r2SCAN meta-GGA predicts that LaY2Si6 in P6/mmm has an absorptive part of the interband relative permittivity at 3 eV of 8.5 and an absorptive part of the interband relative permittivity at 5 eV of 9.3.
r2SCAN meta-GGA gives cubic SnRh2Y in #225 an absorptive part of the interband relative permittivity at 0.5 eV of 14, an absorptive part of the interband relative permittivity at 0.75 eV of 11, an absorptive part of the interband relative permittivity at 1 eV of 14, an absorptive part of the interband relative permittivity at 1.25 eV of 21, an absorptive part of the interband relative permittivity at 1.5 eV of 27 and an absorptive part of the interband relative permittivity at 2 eV of 12.
r²SCAN+rVV10 gives La8IrPt3Te4 in R-3m an absorptive part of the interband relative permittivity at 3 eV of 13 and an absorptive part of the interband relative permittivity at 5 eV of 8.6.
r2SCAN meta-GGA predicts that La2NiCu5 in Cmcm has an absorptive part of the interband relative permittivity at 0.5 eV of 95, an absorptive part of the interband relative permittivity at 0.75 eV of 58, an absorptive part of the interband relative permittivity at 1 eV of 40, an absorptive part of the interband relative permittivity at 1.25 eV of 31, an absorptive part of the interband relative permittivity at 1.5 eV of 27 and an absorptive part of the interband relative permittivity at 2 eV of 17.
r²SCAN+rVV10 gives monoclinic Bi4Pt in #15 an absorptive part of the interband relative permittivity at 0.5 eV of 57, an absorptive part of the interband relative permittivity at 0.75 eV of 44, an absorptive part of the interband relative permittivity at 1 eV of 40, an absorptive part of the interband relative permittivity at 1.25 eV of 40, an absorptive part of the interband relative permittivity at 1.5 eV of 34 and an absorptive part of the interband relative permittivity at 2 eV of 25.
r2SCAN meta-GGA predicts that monoclinic Ru2Ca2Si2C in #12 has an absorptive part of the interband relative permittivity at 3 eV of 12 and an absorptive part of the interband relative permittivity at 5 eV of 6.9.
r²SCAN+rVV10 predicts that orthorhombic AuCa2Te in #63 has an absorptive part of the interband relative permittivity at 3 eV of 9.7 and an absorptive part of the interband relative permittivity at 5 eV of 5.8.
r2SCAN meta-GGA gives monoclinic MoTaTi in #12 an absorptive part of the interband relative permittivity at 3 eV of 22 and an absorptive part of the interband relative permittivity at 5 eV of 15.